DFT results

| crystal | symmetry | theory | cell volume [Å³] | number of atoms in the cell |
|---|---|---|---|---|
| AlB7As8 | Pmm2 | optB88-vdW | 317.4 | 16 |